* Eu2SiS4 in P21/m, Eu migration by the vacancy mechanism, charge: 2, path: the easiest: HSE06 on a learned potential's paths diffusion barrier 1.08 eV
* HfO2 in Pca21, C migration by the vacancy mechanism, polar orthorhombic, on O's site, paired with a vacancy of O, charge -2: HSE06 E_mig along [0 0 1] 3.12 eV, highest transition state energy for dopant hopping 3.12 eV
* BN, Crᵢ migration, zinc-blende, net charge 0: r2SCAN (remark: At the highest saddle the closed shell isn't the lowest electronic state; this method missed its lab check) migration energy for three-dimensional diffusion 4.39 eV
* Al2O3, Hf migration by the interstitial mechanism, corundum, charge +2: HSE06 (remark: this method missed its lab check) migration energy E_m parallel to [0 0 1] 2.85 eV
* ZnS, Clᵢ migration, zinc-blende, singly positive: RPA+ on r2SCAN's orbitals (remark: this method missed its lab check) migration energy for three-dimensional diffusion 0.76 eV
* TiO₂, Znᵢ migration, anatase, doubly positive: RPA+ on HSE06's orbitals (remark: this method missed its lab check) migration energy for three-dimensional diffusion 0.70 eV
* LTO La₂NiO₄, Ni diffusion via vacancies, ion charge: 2, path: the easiest: r2SCAN+U on a learned potential's paths diffusion barrier 4.40 eV
* ZnTe, N migration by the interstitial mechanism, zinc-blende, charge -1: CCSD(T) embedded in RPA+ (remark: The final single points moved r2SCAN's barrier by +0.13 eV, so it depends on the k-points, or on which electronic state a run finds; this method missed its lab check) migration energy for three-dimensional diffusion 0.86 eV